According to rev-vdW-DF2, Co₂ZrSi₂ (I4/mmm, tetragonal) has a volume of the conventional unit cell (Z = 2) of 133.7 Å³.
At the DFT (PBEsol) level, 3C-SiC (F-43m) shows a volume of the conventional unit cell (Z = 4) of 83.14 Å³.
At the MACE-MPA-0+D3(BJ) (machine-learned potential) level, LaLuO₃ (P3m1, trigonal) shows a volume of the conventional unit cell (5 atoms) of 71.62 Å³ and a volume per atom of 14.32 Å³.
According to r2SCAN, at 300 K with vibrations, chalcopyrite CuAlS₂ (I-42d, tetragonal) has a volume of the conventional unit cell (Z = 4) of 296.8 Å³.